MoPt3Ni (C2/c) by PET-OMat-S (machine-learned potential) => V/N 14.6 Å³/atom
monoclinic MoGdO$_4$Cl (No. 12) by r2SCAN meta-GGA => V/N 17.8 Å³/atom
rhombohedral CNH$_6$F (No. 160) by r2SCAN+D3(BJ) => V/N 8.0 Å³/atom
trigonal V$_4$Ti$_2$CN$_5$ (No. 156) by r2SCAN meta-GGA => V/N 9.0 Å³/atom